Simulation summary

BeZn3S2Se2 [Amm2] by PET-OMAD-S (machine-learned potential) -> unit cell volume 309.9 Å³, number of formula units Z 2
CuZn5O6 [P3m1] by MACE-MPA-0 (machine-learned potential) -> unit cell volume (12 atoms) 147.8 Å³, volume per atom 12.32 Å³
HgSe [P4_2/mnm] by LDA -> unit cell volume (Z = 4) 237.5 Å³
BaSrSnTiO6 [F-43m] by rigid-ion Morse (force field) -> unit cell volume (40 atoms) 523.2 Å³